DFT results

Formula  Space group  Method  Formation energy [eV/atom]
ordered GeTe0.5Se0.5  P63mc  r2SCAN+D4  -0.14
Tl2AgTaS4  Fddd  r2SCAN+rVV10  -0.71
VWC2  P63/mmc  DFT (PBE)  -0.30
Li2Ni3Ge  R-3m  r2SCAN meta-GGA  -0.22